Simulation summary

1. InP [P63/mmc]: GFN1-xTB (tight binding) volume of the conventional unit cell (4 atoms) 82.37 Å³
2. Tb2CoOs3 [R-3m]: DFT-r2SCAN unit cell volume (hexagonal axes) 312.3 Å³, number of formula units Z 3
3. LaTiCu2Ga [I-4m2]: PET-MAD-S 1.6 (machine-learned potential) unit cell volume (10 atoms) 186.7 Å³
4. CuInGa3 [P21/m]: DFT-PBEsol volume of the conventional unit cell 175.7 Å³, number of atoms in the cell 10